First-principles data

formula, symmetry, functional, calculated energy gap [eV], experimental value
AgTlNa2F6, "R3, No. 146", DFT-HSE06, 2.71, -
rock-salt caesium fluoride, "Fm-3m, No. 225", DFT-HSE06, 7.39, band gap = 9.9 eV (rocksalt)
InTl4Br5, "R-3m, No. 166", DFT-HSE06, 2.13, -
ordered ZnSe0.75S0.25, "P-43m, No. 215", HSE06@PBE, 2.55, -